1. Zr2Ag3Ge (Pmm2): MACE-MPA-0 (machine-learned potential) unit cell volume (6 atoms) 113.4 Å³
2. intermetallic Ta2NiRh2Ir3 (P-4m2, #115): r2SCAN unit cell volume (8 atoms) 114.2 Å³
3. CdZn2O3 (Cc): r2SCAN unit cell volume 314.4 Å³, number of atoms in the cell 24, volume per atom 13.10 Å³
4. NaMo2O4F5 (C2): HSE06+D3 unit cell volume (Z = 2) 404.6 Å³, volume per atom 16.86 Å³
5. rhodium nickel phosphide RhNiP (F-43m, #216): LDA unit cell volume 149.4 Å³, number of atoms in the cell 12, volume per atom 12.45 Å³
6. Ge2S3Te (Pm, #6): r2SCAN+D3(BJ) unit cell volume (6 atoms) 133.4 Å³
7. Mn2PBr (R-3m): PBEsol (remark: not the ground state) unit cell volume (hexagonal axes, 12 atoms) 196.2 Å³
8. intermetallic Ca2Cu4ZnGa3 (P-4m2, #115): r2SCAN unit cell volume (Z = 1) 174.3 Å³, volume per atom 17.43 Å³
9. sodium yttrium iodide NaYI3 (P6322, #182): r2SCAN+rVV10 unit cell volume (10 atoms) 371.0 Å³
10. scandium aluminum nitride Sc2AlN3 (I4/mmm, #139): r2SCAN unit cell volume (Z = 2) 126.6 Å³
11. copper aluminum gallium oxide Cu2AlGaO4 (R-3m, #166): r2SCAN+D3(BJ)-ATM unit cell volume (hexagonal axes) 247.6 Å³, number of atoms in the cell 24
12. titanium iron nitride Ti2FeN (P63/mmc, #194): PET-OMat-S (machine-learned potential) unit cell volume 94.61 Å³, number of formula units Z 2
13. Al4PN3 (P-43m, #215): PBEsol unit cell volume 100.9 Å³, number of atoms in the cell 8
14. GeSb (P63/mmc, #194): PBE unit cell volume 99.72 Å³, number of atoms in the cell 4, volume per atom 24.93 Å³
15. Pt2In2B (Immm): HSE06 unit cell volume 166.0 Å³, number of atoms in the cell 10, volume per atom 16.60 Å³
16. intermetallic Sr2Ag2Al (Immm, #71): PBEsol unit cell volume 262.0 Å³, number of atoms in the cell 10